DFT results

compound & symmetry & functional & result \\
\hline
Fe₁₀InSn & #12 & DFT (PBEsol) & conventional cell volume 296.3 Å³; number of formula units Z 2 \\
InGa₂BP₄ & #111 & PET-OMat-S (machine-learned potential) & conventional cell volume (8 atoms) 155.7 Å³ \\
CaCu₂O₄ & #88 & HSE06 hybrid DFT & conventional cell volume (28 atoms) 306.6 Å³ \\
YCu₂Sn & #225 & DFT (PBEsol) & conventional cell volume (Z = 4) 279.3 Å³ \\
MoSnS₄ & #10 & vdW-DF & conventional cell volume 140.5 Å³; number of formula units Z 1; volume per atom 23.41 Å³ \\
V₂PdNi₃ & #123 & DFT (PBEsol) & conventional cell volume (6 atoms) 71.00 Å³; volume per atom 11.83 Å³ \\
terbium iron garnet & #230 & PBE+U & conventional cell volume 1965 Å³; number of atoms in the cell 160 \\
NaMnF4 & P21/c & r2SCAN meta-GGA & conventional cell volume 154.9 Å³; number of formula units Z 2 \\
LaMgSi & #109 & MACE-MPA-0 (machine-learned potential) & conventional cell volume (12 atoms) 304.9 Å³ \\
HfMnCoSn & #216 & r2SCAN+rVV10 & conventional cell volume 235.4 Å³; number of atoms in the cell 16 \\
GdScCu₈Ga₂ & #115 & DFT (PBEsol) & conventional cell volume 167.6 Å³; number of formula units Z 1; volume per atom 13.97 Å³ \\
nickel tantalate & #71 & DFT (PBE) & conventional cell volume 438.8 Å³; number of formula units Z 4 \\
VNiSb & #194 & r2SCAN meta-GGA & conventional cell volume (Z = 2) 91.26 Å³ \\
SiO2 & P-1 & r2SCAN meta-GGA & conventional cell volume (48 atoms) 832.3 Å³ \\
Ba₃PbCa₄Te₈ & #139 & r2SCAN meta-GGA & conventional cell volume 1203 Å³; number of formula units Z 2; volume per atom 37.60 Å³ \\
iron disilicide & #225 & DFT (PBEsol) & conventional cell volume (Z = 4) 154.0 Å³; volume per atom 12.83 Å³ \\